Within DFT-r2SCAN, PdPt3Sb2 (C2/m) is found to have a DOS at E$_{F}$ with SOC of 0.34 per eV per atom.
Within r2SCAN+rVV10, Ca2MgSbAs (Cmc21) is found to have an elastic stiffness C11 of 100 GPa, an elastic stiffness C12 of 29.9 GPa, an elastic stiffness C13 of 31.6 GPa, an elastic stiffness C22 of 75.4 GPa, an elastic stiffness C23 of 23.4 GPa and an elastic stiffness C33 of 64.8 GPa.
Within optB88-vdW, Ag$_{3}$Au$_{3}$In$_{2}$ (Pmmm) is found to have a DOS near E$_{F}$ (about ±0.4 eV) of 0.285 states/eV per atom.
Within WC, Ba$_{2}$NiPtS$_{6}$ (P3m1) is found to have a DOS near E$_{F}$ (about ±0.2 eV) of 0.116 states/eV per atom.
Within DFT (LDA), Fe$_{4}$RuTi$_{5}$ (P4/mmm) is found to have a DOS near E$_{F}$ (about ±0.2 eV) of 0.371 states/eV per atom.
Within DFT-r2SCAN, Ca$_{13}$Ir$_{2}$ (P-1) is found to have a N(E$_{F}$) of 0.77 per eV per atom.
Within MS2, C16 NiZr$_{2}$ (I4/mcm) is found to have a spin moment per Ni atom of 0.00 μ_B.
Within DFT-r2SCAN, Rb3LaAs2O6 (P-3m1) is found to have an elastic stiffness C11 of 106 GPa, an elastic stiffness C12 of 32.1 GPa, an elastic stiffness C13 of 15.5 GPa, an elastic stiffness C33 of 49.0 GPa, an elastic stiffness C44 of 13.5 GPa and an elastic stiffness C14 of -1.0 GPa.
BaMn$_{2}$O$_{9}$P$_{2}$ (C2) (temperature: 600 K) was studied in r2SCAN+U, where its lattice contribution to the thermal conductivity equals 1.5 W/m-K, its lattice contribution to thermal conductivity in the isotopically pure limit equals 1.5 W/m-K, its lattice thermal conductivity at a grain size of 100 nm equals 1.4 W/m-K, its lattice thermal diffusivity equals 0.54 mm²/s, its C$_{V}$ per unit volume equals 2.73 MJ/(m³ K) and its heat-capacity-weighted phonon–phonon linewidth in per cent of frequency equals 5.0.
Within r2SCAN+rVV10, ordered Rb$_{0.5}$Li$_{0.5}$NpSe$_{2}$ (Cmcm) is found to have a cell volume per atom of 28 Å³ per atom.
Within DFT-r2SCAN, MgPd$_{2}$Y (Fm-3m) is found to have a N(E$_{F}$) of 0.48 per eV per atom.
P-type carriers in CaP$_{2}$ (P2$_{1}$/c) was studied in r2SCAN with spin–orbit coupling (remark: The undoped crystal's own electrons and holes change the coefficient by 10 μV/K or more up to 10¹⁸ per cm³ at 900 K, and the second set's often at heavier doping and lower temperature too. Those values hang on the gap, and on giving electrons and holes the same relaxation time. r2SCAN usually makes a gap too narrow. HSE06 gives these bands a gap of 1.52 eV), where its peak thermoelectric power factor per relaxation time at room temperature equals 4.5 ×10¹⁰ W/(m K² s), its peak thermoelectric power factor per relaxation time at 600 K equals 11 ×10¹⁰ W/(m K² s) and its peak thermoelectric power factor per relaxation time at 900 K equals 18 ×10¹⁰ W/(m K² s).
Within r2SCAN with HSE06 band edges, K substituting for Ba in Ba$_{2}$HfO$_{4}$ (I4/mmm) (at the chemical potential limit most favorable to the defect) is found to have a formation energy at the VBM for charge state +1 of 0.95 eV, a formation energy at the VBM for charge state 0 of 1.02 eV and a formation energy at the VBM for charge state -1 of 1.83 eV.
Fd-3m MgAl2O4(100) on Fm-3m NiO(100) was studied in r2SCAN+rVV10, where its shortest interatomic distance across the interface equals 1.88 angstrom.
Mg$_{2}$N$_{2}$Sr (P-3m1) was studied in r2SCAN+U, scaled to measurement (remark: relaxed in a mixed state, so perhaps too high), where its r2SCAN+U-derived photon energy of Mn(II) emission equals 2.06 eV.
ordered In$_{0.75}$Ga$_{0.25}$Te$_{0.25}$S$_{0.75}$ (Pm) (+1% equibiaxial strain in (001)) was studied in DFT-r2SCAN, where its static dielectric constant ε$_{0}$ equals 16.